DFT results

With GFN1-xTB (tight binding), we obtain for monoclinic ordered Sn₀.₂₅Si₀.₃₇₅Ge₀.₃₇₅ (space group Pm, #6) (+1% axial strain in the [001] direction) a softest optical mode frequency at q = 0 (negative if unstable) of 33.78 cm⁻¹.
Calculations on tetragonal ordered ZnSn₀.₅Si₀.₅As₂ (space group I4̄2m, #121) (under an applied pressure of 1 GPa) with PBEsol yield a softest optical mode frequency at q = 0 (negative if unstable) of 61.67 cm⁻¹.